First-principles data

[HSE06+D3] BiBrCdO2 [Pnma]: cell volume = 376.6 Å³, number of formula units Z = 4
[r2SCAN+U+rVV10] Rb2CrI4 [I4/mmm]: cell volume = 579.2 Å³, number of formula units Z = 2
[r²SCAN] Gd2O3 (gadolinium oxide) [P6_3/mmc]: cell volume (10 atoms) = 160.2 Å³, volume per atom = 16.02 Å³
[r²SCAN] WRe2Al [Fm-3m]: cell volume (16 atoms) = 236.0 Å³
[BEEF-vdW] WGeSi [I4mm]: cell volume = 87.09 Å³, number of formula units Z = 2, volume per atom = 14.52 Å³
[PET-OMat-S+D3(BJ) (machine-learned potential)] BiS2Te [C2]: cell volume = 451.5 Å³, number of atoms in the cell = 16
[LDA] HgGa2Te2Se2 [P1]: cell volume = 195.9 Å³, number of atoms in the cell = 7
[r²SCAN] AsIr4Mn5Na [P4/nmm]: cell volume (Z = 2) = 331.8 Å³
[LDA] KOs2O6 [P-31m]: cell volume (Z = 1) = 129.2 Å³
[r²SCAN] RaBAsO5 [P3121]: cell volume (24 atoms) = 347.0 Å³, volume per atom = 14.46 Å³
[r²SCAN] AgAl12Ga6 [R-3]: cell volume (hexagonal axes, Z = 3) = 994.6 Å³, volume per atom = 17.45 Å³
[SCAN+rVV10] AuCuIn4 [I422]: cell volume (12 atoms) = 242.2 Å³
[PBE] Ge5Pb3 [P3m1]: cell volume (8 atoms) = 245.8 Å³, volume per atom = 30.73 Å³
[MACE-MPA-0 (machine-learned potential)] Hf3O8Sn [P2/m]: cell volume (Z = 1) = 152.5 Å³
[r²SCAN] CaZn(CO3)2 [R-3]: cell volume (hexagonal axes) = 321.0 Å³, number of formula units Z = 3, volume per atom = 10.70 Å³
[TM] MnSn2 (manganese distannide) [P4/mmm] (remark: not the ground state): cell volume (3 atoms) = 64.44 Å³
[rev-vdW-DF2] CrBr2 (chromium(II) bromide) [P4_2/mnm]: cell volume = 153.5 Å³, number of formula units Z = 2
[vdW-DF3-opt2] H3LiN4W2 [Pm]: cell volume = 81.10 Å³, number of formula units Z = 1
[PBEsol] Pd2AgCu2In [P-6m2]: cell volume (6 atoms) = 88.75 Å³
[MACE-MPA-0+D3(BJ) (machine-learned potential)] Bi2Se3 (bismuth selenide) [C2/c]: cell volume (Z = 4) = 556.7 Å³
[PET-OMat-S (machine-learned potential)] InYb [Pm-3m]: cell volume = 51.28 Å³, number of atoms in the cell = 2, volume per atom = 25.64 Å³
[r²SCAN] Be4TeSe3 [Pmn21]: cell volume (16 atoms) = 296.2 Å³, volume per atom = 18.51 Å³
[PBEsol] BiNbO4 (bismuth niobate) [Pnna]: cell volume = 337.0 Å³, number of atoms in the cell = 24
[r2SCAN+rVV10] Ge12KLi2NaP12 [Pm]: cell volume (28 atoms) = 608.7 Å³, volume per atom = 21.74 Å³
[PET-OMat-S (machine-learned potential)] half-Heusler CoGeV: cell volume = 167.7 Å³, number of formula units Z = 4
[PBEsol] F6HgLi2Mg [R3]: cell volume (hexagonal axes, 30 atoms) = 336.6 Å³, volume per atom = 11.22 Å³
[MACE-MPA-0 (machine-learned potential)] N2Ni3Pd3Zn2 [P4mm]: cell volume (10 atoms) = 124.3 Å³
[r²SCAN] Fe2Pt3 [Fdd2]: cell volume = 578.9 Å³, number of formula units Z = 8
[PET-OMAD-S (machine-learned potential)] SSeZn2 [P4/mmm]: cell volume (4 atoms) = 68.34 Å³, volume per atom = 17.09 Å³
[PBE+D3(BJ)] W4Se5Te3 [P3m1]: cell volume = 257.1 Å³, number of formula units Z = 1, volume per atom = 21.43 Å³
[MACE-MPA-0 (machine-learned potential)] Co3PtTe4 [P2/m]: cell volume = 152.7 Å³, number of atoms in the cell = 8
[r2SCAN+rVV10] RbSbSe2 [P-1]: cell volume (16 atoms) = 520.0 Å³